PET-MAD-S 1.6 (machine-learned potential) gives Pt$_{3}$AuBi$_{8}$ (R-3) a ΔE$_{f}$ of -0.21 eV/atom.